First-principles data

Rb₃PaS₄ (Cmmm) by r2SCAN+rVV10 shifted to the HSE06 gap -> n_∞ 2.06, electronic part of the relative permittivity (ε_el) 4.26, 589 nm refractive index 2.18, Δn (long-wavelength limit) 0.190, Δn at 589 nm 0.234, Abbe number 11
Au₂Se₃ (C2/c) by r2SCAN+rVV10 shifted to the HSE06 gap -> n_∞ 4.60, electronic part of the relative permittivity (ε_el) 21.2, 589 nm refractive index 3.91, Δn (long-wavelength limit) 1.425, Δn at 589 nm 1.128, E_onset (direct absorption, α = 1/μm) 0.61 eV
ordered K₀.₅Li₀.₅BeF₃ (C2/c) by r2SCAN shifted to the HSE06 gap -> n_∞ 1.37, electronic part of the relative permittivity (ε_el) 1.89, 589 nm refractive index 1.38, Δn (long-wavelength limit) 0.003, Δn at 589 nm 0.003, Abbe number 140
AuHfF₆ (I4/mmm) by r2SCAN shifted to the HSE06 gap -> n_∞ 1.53, electronic part of the relative permittivity (ε_el) 2.34, 589 nm refractive index 1.61, Δn (long-wavelength limit) 0.063, Δn at 589 nm 0.161, E_onset (direct absorption, α = 1/μm) 2.54 eV